Crystal  Space group  Method  Result
UPuRuPd  F-43m  r2SCAN meta-GGA  Bader partial charge averaged over U sites 0.78 e; Bader partial charge averaged over Pu sites 0.62 e; Bader partial charge averaged over Ru sites -0.69 e; Bader partial charge averaged over Pd sites -0.71 e
SrYGa$_{4}$  #216  r2SCAN meta-GGA  formation energy -0.49 eV atom⁻¹
BaGa(BO$_{3}$)F$_{2}$  #176  r2SCAN meta-GGA  energy offset between the first and second valence bands 0.00 eV
Na$_{2}$BaZnSb$_{2}$  #26  r2SCAN+rVV10  E$_{hull}$ 33 meV/atom; cohesive energy (E$_{coh}$) 2.67 eV atom⁻¹; density 4.64 g/cc; DFT+SOC formation energy -0.710 eV atom⁻¹